Calculated properties

When orthorhombic MgAu2Sn (Cmcm) is calculated with r2SCAN, the absorption of a small sphere in water (400 to 700 nm) is 9.5 μm²/μm³ and the absorption of a small sphere in water (700 to 1350 nm) is 1.7 μm²/μm³.